First-principles data

With DFT (r2SCAN), we obtain for orthorhombic Ta3NbNi2 (Fmm2) a unit-cell volume of 371.7 Å³, a number of formula units Z of 4 and a volume per atom of 15.49 Å³.